## a-Zn25.5In12.8W4.3O57.4
r2SCAN+rVV10 results
remark: a learned potential made the glass; this method failed its lab check; its conductivities tend to be low
κAF at 600 K: 0.799 W/mK

## (SiO<sub>2</sub>)<sub>0.604</sub>(Ta<sub>2</sub>O<sub>5</sub>)<sub>0.183</sub>(HfO<sub>2</sub>)<sub>0.213</sub> glass
r2SCAN+rVV10 results
remark: a learned potential made the glass; this method failed its lab check; its conductivities tend to be low
κAF at 100 K: 0.318 W/mK
κAF at 150 K: 0.416 W/mK
κAF at 200 K: 0.485 W/mK
κAF at 250 K: 0.537 W/mK
κAF at 400 K: 0.634 W/mK
κAF at 500 K: 0.670 W/mK

## a-In28.6Sn9.5O61.9
r2SCAN+rVV10 results
remark: a learned potential made the glass; this method failed its lab check; its conductivities tend to be low
κAF at 600 K: 0.882 W/mK

## amorphous Ta71Ti23Ba6 oxide
r2SCAN+rVV10 results
remark: a learned potential made the glass; this method failed its lab check; its conductivities tend to be low
κAF at 100 K: 0.348 W/mK
κAF at 150 K: 0.470 W/mK
κAF at 200 K: 0.558 W/mK
κAF at 250 K: 0.624 W/mK
κAF at 400 K: 0.737 W/mK
κAF at 500 K: 0.774 W/mK

## amorphous germanium-antimony-selenium (34 at.% Ge, 34 at.% Sb and 32 at.% Se)
r2SCAN+rVV10 results
remark: a learned potential made the glass; this method failed its lab check; its conductivities tend to be low
κAF at 100 K: 0.164 W/mK
κAF at 150 K: 0.173 W/mK
κAF at 200 K: 0.177 W/mK
κAF at 250 K: 0.178 W/mK
κAF at 400 K: 0.180 W/mK
κAF at 500 K: 0.181 W/mK

## a-Si32.9Ca8.2O28.2N30.6
r2SCAN+rVV10 results
remark: a learned potential made the glass; this method failed its lab check; its conductivities tend to be low
κAF at 600 K: 1.26 W/mK

## a-Hf27.6La8.9Al2.3O39.1N22
r2SCAN+rVV10 results
remark: a learned potential made the glass; this method failed its lab check; its conductivities tend to be low
κAF at 100 K: 0.392 W/mK
κAF at 150 K: 0.524 W/mK
κAF at 200 K: 0.624 W/mK
κAF at 250 K: 0.697 W/mK
κAF at 400 K: 0.814 W/mK
κAF at 500 K: 0.851 W/mK

## amorphous As15Ge6S79
r2SCAN+rVV10 results
remark: a learned potential made the glass; this method failed its lab check; its conductivities tend to be low
κAF at 600 K: 0.169 W/mK

## amorphous germanium-arsenic-selenium (32 at.% Ge, 33 at.% As and 35 at.% Se)
r2SCAN+rVV10 results
remark: a learned potential made the glass; this method failed its lab check; its conductivities tend to be low
κAF at 100 K: 0.163 W/mK
κAF at 150 K: 0.175 W/mK
κAF at 200 K: 0.179 W/mK
κAF at 250 K: 0.182 W/mK
κAF at 400 K: 0.185 W/mK
κAF at 500 K: 0.186 W/mK

## a-Sn21.3In5.7Si3.3W3O66.7
r2SCAN+rVV10 results
remark: a learned potential made the glass; this method failed its lab check; its conductivities tend to be low
κAF at 600 K: 0.813 W/mK

## a-Al16.6Si13.7Hf5.8O63.9
r2SCAN+rVV10 results
remark: a learned potential made the glass; this method failed its lab check; its conductivities tend to be low
κAF at 100 K: 0.391 W/mK
κAF at 150 K: 0.570 W/mK
κAF at 200 K: 0.704 W/mK
κAF at 250 K: 0.803 W/mK
κAF at 400 K: 0.978 W/mK
κAF at 500 K: 1.04 W/mK

## amorphous La74Al15Zr6Hf5 oxide
r2SCAN+rVV10 results
remark: a learned potential made the glass; this method failed its lab check; its conductivities tend to be low
κAF at 100 K: 0.422 W/mK
κAF at 150 K: 0.558 W/mK
κAF at 200 K: 0.646 W/mK
κAF at 250 K: 0.704 W/mK
κAF at 400 K: 0.788 W/mK
κAF at 500 K: 0.812 W/mK